Simulation summary

Crystal; Space group; Functional; Net magnetic moment [μB/formula unit]
gallium(III) molybdate (Ga2Mo3O12); R-3; DFT (r2SCAN); 0.00